Task: estimate the HSE06 result for Be2 Pt1 Se3 (P-4m2).
Answer: calculated least direct gap 2.08 eV

Task: estimate the HSE06 result for Hf1 N2 Sr1 (P4/nmm).
Answer: calculated least direct gap 2.65 eV, density 7.33 g/cm³ and energy above competing phases -92 meV/atom

Q: What does r2SCAN+U+rVV10 give for NiSO4·H2O (C2/c)?
A: The calculated least direct gap is 4.43 eV.

Task: estimate the HSE06 result for Br1 F3 Pb2 (C2/m).
Answer: calculated least direct gap 4.63 eV

Q: What does PBE give for orthorhombic beryllium silicon nitride?
A: The calculated least direct gap is 5.30 eV.

Q: What does r2SCAN+U give for Co1 Fe1 Na1 O4 (Pc)?
A: The calculated least direct gap is 1.82 eV.

Q: What does r2SCAN+U give for Ca1 K1 Mn1 O4 (Cm)?
A: The calculated least direct gap is 2.16 eV.

Q: What does r²SCAN give for C3 Li4 N4 Zn2 (I-4m2)?
A: The calculated least direct gap is 2.41 eV.

Task: estimate the HSE06 result for ordered Ba0.5Sr0.5HfO3 (I-42m).
Answer: calculated least direct gap 5.52 eV, density 7.97 g/cm³ and energy above competing phases 13 meV/atom

Q: What does HSE06 give for Cd1 K2 P2 Rb2 (R-3m)?
A: The calculated least direct gap is 1.60 eV.

Q: What does HSE06 give for Cl1 O3 S1 Tl1 (P-3m1)?
A: The calculated least direct gap is 5.77 eV.

Q: What does HSE06 give for Rb3AgO2 (Ibam)?
A: The calculated least direct gap is 2.83 eV.